At the rev-vdW-DF2 level, Ti3Mo3PtAl [R3] shows a conventional cell volume (hexagonal axes, Z = 3) of 375.1 Å³.